[linear response in r²SCAN] La2Cu2Cd (Cmmm): electron-phonon coupling λ in r2SCAN, with any correction for spin-orbit coupling = 0.75